Within HSE06, CdZnSe2 [I-42d] (carriers: both) is found to have a HSE06 conduction-band effective mass in the light-mass direction of 0.13 m_0, a HSE06 electron effective mass along the heaviest direction of 0.13 m_0, a HSE06 electron DOS mass of 0.12 m_0, an assured electron density-of-states effective mass (HSE06) of 0.12 m_0, a HSE06 Fermi surface complexity factor for electrons of 0.9 and an assured electron complexity factor (HSE06) of 0.9.